First-principles data

Nb3Mo5 (Im-3m) (partner: Ru(0001), face: (1 1 0)) was studied in DFT-r2SCAN, where its work of adhesion at the interface with Ru(0001) calculated with the r2SCAN functional equals 4.84 J m⁻² and its wetting ratio W_ad/2γ with Ru(0001) (r²SCAN) equals 0.861.